{"formula": "CaIr2Si2", "sg": "I4/mmm, no. 139", "xc": "r²SCAN", "volume of the conventional unit cell [Å³]": 166.7, "number of formula units Z": 2}
{"formula": "CdSiGeO5", "sg": "C2/c", "xc": "HISS", "unit cell volume [Å³]": 334.0, "number of atoms in the cell": 32, "volume per atom [Å³]": 10.44}
{"formula": "CaFeSi2O6", "sg": "C2/c, no. 15", "xc": "revPBE+D3", "unit-cell volume [Å³]": 448.0, "number of formula units Z": 4}
{"formula": "alpha-As2Te3", "sg": "C2/m", "xc": "HSEsol", "unit cell volume [Å³]": 562.4, "number of atoms in the cell": 20}